Simulation summary

According to MS1, BaFe2C2 in I4/mmm has a unit cell volume of 138.0 Å³, a number of formula units Z of 2 and a volume per atom of 13.80 Å³.